DFT results

PbSn7O16 (No. 69) by r2SCAN+rVV10 -> total spin moment per formula unit 0.00 μB
Mn2AlC2 (No. 65) by r2SCAN meta-GGA (remark: another spin order may be lower) -> total spin moment per formula unit 4.06 μB
SiTiN (Pmn21) by LAK (remark: another spin order may be lower) -> total spin moment per formula unit 0.97 μB
C12H16Cl2CuN4O8 (No. 2) by SCAN+rVV10 -> total spin moment per formula unit 1.00 μB
Fe2HgCd (No. 225) by DFT (PBE) (remark: not the ground state) -> total spin moment per formula unit 0.00 μB
Ba6Rh2Ag (No. 12) by r2SCAN meta-GGA -> total spin moment per formula unit 0.00 μB
CrB-type SrSi (Cmcm) by r2SCAN meta-GGA -> total spin moment per formula unit 0.00 μB
LiBC (I41md) by r2SCAN meta-GGA -> total spin moment per formula unit 0.00 μB
3R-CuAlO2 by vdW-DF-cx -> total spin moment per formula unit 0.00 μB
Pd3Sn4 (No. 12) by r2SCAN meta-GGA -> total spin moment per formula unit 0.00 μB
Rb2Te2 (No. 10) by r2SCAN+rVV10 -> total spin moment per formula unit 0.00 μB
NaTiNi2F10 (No. 43) by PBE+U (remark: another spin order may be lower) -> total spin moment per formula unit 3.00 μB
Ni2Ge3O8 (No. 12) by vdW-DF2 (remark: other calculations of this phase find no net moment) -> total spin moment per formula unit 4.00 μB
Sc2FeZnB (No. 12) by r2SCAN meta-GGA (remark: another spin order may be lower) -> total spin moment per formula unit 0.81 μB
FeCo2Ir6 (No. 162) by r2SCAN meta-GGA (remark: not the ground state) -> total spin moment per formula unit 6.82 μB
AuSn5Ge (No. 166) by r2SCAN meta-GGA -> total spin moment per formula unit 0.00 μB